- ScZrSi (P4/nmm): r2SCAN+SOC density of states within about 0.4 eV of the Fermi energy 0.690 states/eV per atom